DFT results

Sr2P (space group Fd-3m); DFT (r2SCAN); volume: 42 Å³ per atom
VWCrMn (space group F-43m); DFT (r2SCAN); volume: 13 Å³ per atom